Computed values

Calculations on TiAg3 [Pmmn] with DFT (r2SCAN) yield a bulk modulus K of 107 GPa.